First-principles data

We ran r2SCAN on HfCo<sub>4</sub>Al<sub>8</sub> [I4/mmm] and found that its unit cell volume (26 atoms) is 349.4 Å³.
We ran PBE on ZnIn<sub>2</sub>Te<sub>4</sub> [I-4] and found that its volume of the unit cell is 492.7 Å³, its number of formula units Z is 2 and its volume per atom is 35.19 Å³.
When Ni<sub>2</sub>VPb [P4/nmm] is calculated with r2SCAN, the unit cell volume (8 atoms) is 131.9 Å³.
When HfV<sub>2</sub>In [P4/mmm] is calculated with OFR2 (remark: not the ground state; doubtful), the volume of the conventional unit cell is 67.36 Å³ and the number of atoms in the cell is 4.
We ran HSE06+D3 on B<sub>15</sub>PN<sub>16</sub> [P-3m1] and found that its volume of the conventional unit cell is 645.1 Å³ and its number of atoms in the cell is 64.
When AgCu<sub>3</sub>O<sub>2</sub> [R-3m] is calculated with PBEsol, the unit cell volume (hexagonal axes, 18 atoms) is 248.9 Å³ and the volume per atom is 13.83 Å³.
When Sb<sub>2</sub>O<sub>5</sub> [C2/c] is calculated with HSE06, the cell volume V (Z = 4) is 348.0 Å³.
We ran HSE06 on Pd<sub>2</sub>OCl<sub>2</sub> [I4<sub>1</sub>/amd] and found that its cell volume (Z = 4) is 404.8 Å³ and its volume per atom is 20.24 Å³.